{"compound": "orthorhombic SrCu2SiSe4", "space_group": "I222", "method": "DFT-r2SCAN", "Tr(ε∞)/3": 6.88}